First-principles data

| crystal | space group | case | functional | average electron effective mass [m₀] |
|---|---|---|---|---|
| K3Cl2Br | P-3m1 | - | PBEsol | 0.41 |
| Cs3AcSb2O8 | P-3m1 | - | r2SCAN | 0.49 |
| Rb2K3AgBr6 | C2/m | - | r2SCAN+rVV10 | 0.42 |
| GdBiO4 | P21/c | - | r2SCAN | 0.38 |
| litharge (plumbous oxide) | - | ε_[100] = +2%, uniaxial | r2SCAN+rVV10 | 0.32 |
| BaGe2O3 | Imma | - | HLE16 | 0.53 |
| Cs3Na3MgBr8 | R-3m | - | r2SCAN+rVV10 | 0.43 |
| Ga3Al2InSb3As3 | P1 | - | TASK | 0.15 |
| Sr4SbNBr2 | P21/m | - | PBEsol | 0.26 |
| Cs2HgSb4S8 | P-1 | - | r2SCAN+rVV10 | 1.20 |
| KBeMnS3 | Cmcm | - | r2SCAN | 1.30 |
| CsGaTiO4 | Cm | - | r2SCAN | 23.00 |
| Ba4As2S | Fd-3m | - | r2SCAN+rVV10 | 0.44 |
| quaternary Heusler TiFeCoAl | - | - | r2SCAN | 0.86 |
| Mg2SnGeN4 | Pmn21 | - | HSE06 | 0.21 |
| CsHg2InSe4 | I222 | - | PBEsol | 0.28 |